DFT results

Q: What does r²SCAN+rVV10 give for tetragonal NiPo (P4/nmm, #129)?
A: The unit-cell volume is 89.88 Å³ and the number of atoms in the cell is 4.

Q: What does revPBE give for trigonal NbRuMo (P3m1, #156)?
A: The unit-cell volume is 48.17 Å³, the number of formula units Z is 1 and the volume per atom is 16.06 Å³.

Q: What does MS1 give for trigonal Nb₄RuRhAl₆ (P3̄m1, #164)?
A: The unit-cell volume (Z = 1) is 184.8 Å³.

Task: estimate the DFT (r2SCAN) result for tetragonal BaIn₄Bi₂ (P4₂/mnm, #136).
Answer: unit-cell volume 457.7 Å³ and number of formula units Z 2

Task: estimate the PET-OMat-S+D3(BJ) (machine-learned potential) result for Mg3ZnSi2O8 (P-3m1).
Answer: unit-cell volume 147.5 Å³ and number of formula units Z 1

Task: estimate the DFT (PBE) result for cubic perovskite CsSnI₃.
Answer: unit-cell volume (Z = 1) 255.3 Å³

Q: What does SG4 give for orthorhombic Zn₂Al (Cmmm, #65)?
A: The unit-cell volume is 179.9 Å³ and the number of formula units Z is 4.

Task: estimate the hybrid DFT (HSE06) result for hexagonal PbHSeBr (P6₃mc, #186).
Answer: unit-cell volume (Z = 2) 234.8 Å³

Q: What does DFT (r2SCAN) give for tetragonal Ca₂SnGeP₄ (I4̄, #82)?
A: The unit-cell volume is 399.1 Å³ and the number of formula units Z is 2.

Q: What does r²SCAN+U give for rhombohedral Fe₂Cr₃O₁₂ (R3̄, #148)?
A: The unit-cell volume (hexagonal axes) is 1536 Å³ and the number of atoms in the cell is 102.

Q: What does SevenNet-l3i5 (machine-learned potential) give for CoNi2CuAl4 (Pmmm)?
A: The unit-cell volume (8 atoms) is 97.83 Å³.

Q: What does r²SCAN+D3(BJ) give for trigonal CaVZnF₆ (P312, #149)?
A: The unit-cell volume (Z = 1) is 117.7 Å³.